When SiBr$_3$ in R$\bar{3}$ is calculated with rev-vdW-DF2, the unit cell volume (hexagonal axes) is 799.2 Å³, the number of formula units Z is 6 and the volume per atom is 33.30 Å³.
When Zn$_2$CdHgTe$_4$ in I$\bar{4}$2m is calculated with HSE06, the unit cell volume is 512.3 Å³ and the number of formula units Z is 2.
We ran PET-OMat-S (machine-learned potential) on Ba4ICl7 in Pm and found that its unit cell volume is 385.3 Å³ and its number of formula units Z is 1.
When IrB in Pnma is calculated with PET-MAD-S 1.6 (machine-learned potential), the unit cell volume is 92.18 Å³ and the number of formula units Z is 4.
We ran r2SCAN+rVV10 on β-CuI in P$\bar{3}$m1 and found that its unit cell volume (4 atoms) is 104.7 Å³.
We ran SevenNet-l3i5 (machine-learned potential) on NaBe$_2$BO$_3$F$_2$ in R32 and found that its unit cell volume (hexagonal axes) is 297.2 Å³ and its number of atoms in the cell is 27.
We ran r²SCAN on PbNd3Sn3TaO14 in No. 15 and found that its unit cell volume (88 atoms) is 1206 Å³.
When TiV$_2$TaC$_4$ in R3m is calculated with HSE06, the unit cell volume (hexagonal axes, 24 atoms) is 230.3 Å³.
We ran r²SCAN on InAlN2 in P3m1 and found that its unit cell volume is 51.73 Å³, its number of formula units Z is 1 and its volume per atom is 12.93 Å³.
We ran PBE+D3 on Li2ZnGe2O6 in P2 and found that its unit cell volume is 160.3 Å³ and its number of atoms in the cell is 11.
We ran HSE06 on NaLi2Bi in Immm and found that its unit cell volume is 167.4 Å³ and its number of formula units Z is 2.
When cubic GaP is calculated with r²SCAN, the unit cell volume (8 atoms) is 164.4 Å³.